Simulation summary

Compound & Space group & Method & Remark & Total spin moment [μB/formula unit] \\
\hline
FeNiPd2 & P2/m & r2SCAN & another spin order may be lower & 4.57 \\